Calculated properties

Calculations on NbPt2Al (Fm-3m) with PET-OMAD-S (machine-learned potential) yield a unit cell volume of 251.1 Å³ and a number of formula units Z of 4.
With r2SCAN, we obtain for PtNi3 (R-3m) a cell volume (hexagonal axes) of 142.7 Å³ and a number of formula units Z of 3.
Calculations on trigonal Pd3P2S8 (P-3m1) with MS2 yield a unit cell volume of 314.6 Å³, a number of atoms in the cell of 13 and a volume per atom of 24.20 Å³.
With MACE-MPA-0 (machine-learned potential), we obtain for tetragonal CaNiGa6 (P4/mmm) a cell volume (8 atoms) of 147.8 Å³ and a volume per atom of 18.48 Å³.
With r2SCAN, we obtain for tetragonal Li4Ba4BiSb3 (I4mm) a volume of the conventional unit cell (24 atoms) of 758.1 Å³.
Calculations on cubic MnTaMoIr (F-43m) with PET-OMat-S (machine-learned potential) yield a cell volume V of 244.3 Å³ and a number of formula units Z of 4.
With HISS, we obtain for rhombohedral La6BiO12 (R-3) a cell volume V (hexagonal axes) of 928.9 Å³ and a number of formula units Z of 3.
Calculations on C14 ZrAl2 (P63/mmc) with r2SCAN+rVV10 yield a cell volume (12 atoms) of 209.9 Å³.
With LDA, we obtain for 2H β-GaSe a conventional cell volume (8 atoms) of 188.6 Å³.
Calculations on cubic RuTe2 (Pa-3) with r2SCAN yield a cell volume V (Z = 4) of 267.3 Å³.
With r2SCAN, we obtain for K6PdF12 (R-3) a conventional cell volume (hexagonal axes, Z = 3) of 1073 Å³.
With CHGNet 0.3.0 (machine-learned potential), we obtain for MoTaO4 (P-421m) (remark: doubtful: it relaxed to a cell whose proportions differ from the given one's by over 8%) a unit-cell volume (12 atoms) of 149.4 Å³ and a volume per atom of 12.45 Å³.
With PBEsol, we obtain for Ag2LiGaF6 (Fm-3m) a conventional cell volume of 463.4 Å³ and a number of formula units Z of 4.
Calculations on hexagonal CaIn2 (P6_3/mmc) with r2SCAN+rVV10 yield a unit cell volume (6 atoms) of 159.4 Å³.
Calculations on monoclinic AcAlCl6 (Cc) with r2SCAN+rVV10 yield a cell volume V (32 atoms) of 1126 Å³.
Calculations on tetragonal Tl2MgGeS4 (I-42m) with HSE06 yield a conventional cell volume of 398.1 Å³ and a number of formula units Z of 2.
With HSE06, we obtain for rhombohedral SrMgCu2 (R-3m) a unit cell volume (hexagonal axes, 12 atoms) of 285.6 Å³.
Calculations on WRu2Cu (P4/mmm) with mBEEF yield a unit cell volume (4 atoms) of 54.02 Å³.
Calculations on orthorhombic CrMnB3 (Cmcm) with r2SCAN yield a cell volume V of 160.2 Å³ and a number of formula units Z of 4.
Calculations on orthorhombic InTeBr (Pnnm) with r2SCAN+rVV10 yield a unit cell volume (Z = 4) of 411.1 Å³.
Calculations on Er2Cu3In5 (Cmc21) with r2SCAN yield a volume of the conventional unit cell of 810.4 Å³ and a number of formula units Z of 4.
Calculations on SrZnCdF6 (P312) with AM05 yield a cell volume (9 atoms) of 140.4 Å³.
With r2SCAN, we obtain for monoclinic Be4Al5B11O28 (P2) a cell volume V of 397.0 Å³ and a number of atoms in the cell of 48.
Calculations on double perovskite NaLa2RuO6 with PBE yield a conventional cell volume of 273.6 Å³, a number of formula units Z of 2 and a volume per atom of 13.68 Å³.
Calculations on orthorhombic ZrAu3 (Pmmn) with r2SCAN yield a volume of the unit cell (8 atoms) of 146.1 Å³ and a volume per atom of 18.26 Å³.
Calculations on orthorhombic Tl3VSe2S2 (Fmm2) with r2SCAN+rVV10 yield a unit cell volume (Z = 4) of 885.4 Å³ and a volume per atom of 27.67 Å³.
With r2SCAN, we obtain for tetragonal Sr2RhCoN (P4/mmm) a cell volume V of 109.4 Å³, a number of atoms in the cell of 5 and a volume per atom of 21.89 Å³.
Calculations on monoclinic AlGa3N4 (Cm) with PET-MAD-S 1.6 (machine-learned potential) yield a volume of the conventional unit cell of 178.1 Å³ and a number of formula units Z of 2.
With r2SCAN, we obtain for AgHg2InSe4 (Cm) a cell volume (Z = 2) of 460.6 Å³.
With r2SCAN, we obtain for cubic Mg26NiO27 (Fm-3m) a unit cell volume of 1992 Å³ and a number of atoms in the cell of 216.
Calculations on tetragonal LuZrPd2 (P4/nmm) with r2SCAN yield a unit-cell volume of 309.8 Å³ and a number of formula units Z of 4.
Calculations on tetragonal Au2AlGaS4 (I-4) with HSE06 yield a unit cell volume of 336.6 Å³ and a number of formula units Z of 2.